Calculated properties

formula & symmetry & functional & volume of the unit cell [Å³] & number of atoms in the cell & volume per atom [Å³] \\
\hline
LiAg2Si & No. 225 & r²SCAN-L & 246.7 & 16 & 15.42 \\